Calculated properties

[r2SCAN+U] SrMnF5 (C2/c): cell volume (28 atoms) = 400.1 Å³
[DFT-PBEsol] NiAlF₆ (R3̄) (remark: doubtful): cell volume (hexagonal axes, Z = 3) = 256.4 Å³, volume per atom = 10.68 Å³
[rev-vdW-DF2] NbSeS (P3̄m1): cell volume (Z = 2) = 122.3 Å³
[vdW-DF-C09] LaCuAu₂ (I4/mmm): cell volume = 160.6 Å³, number of atoms in the cell = 8
[DFT-PBEsol] Ba2In3GaO8 (P3): cell volume = 253.5 Å³, number of formula units Z = 1
[mBEEF] Rb₂TlAsO₄ (Imm2): cell volume = 340.4 Å³, number of formula units Z = 2
[MACE-MPA-0 (machine-learned potential)] PdNiSb₄ (P2₁/c): cell volume (Z = 2) = 265.7 Å³
[PBE+U] CuFeAsO₄ (Pnma): cell volume (28 atoms) = 349.4 Å³, volume per atom = 12.48 Å³
[OFR2] SrCa₂Zn (P4/mmm): cell volume = 138.9 Å³, number of formula units Z = 1
[r2SCAN+U+rVV10] C₂H₁₀F₄MoN₂O₂ (P1̄): cell volume = 366.2 Å³, number of atoms in the cell = 42
[r2SCAN+rVV10] AgBi2O2I3 (P4/nmm): cell volume = 414.1 Å³, number of formula units Z = 2
[DFT-r2SCAN] Y₃Ir₂Sn₄ (C2/m): cell volume (18 atoms) = 424.3 Å³
[EAM (force field)] TaCu (Pm3̄m): cell volume = 29.08 Å³, number of formula units Z = 1
[DFT-r2SCAN] CaRh6Ge3Si (P-6m2): cell volume = 166.3 Å³, number of atoms in the cell = 11
[DFT-PBEsol] CsKNa₂Te₂ (P4mm): cell volume = 221.2 Å³, number of formula units Z = 1
[MACE-MPA-0 (machine-learned potential)] CuAl₅ (Pmmm): cell volume (Z = 1) = 93.29 Å³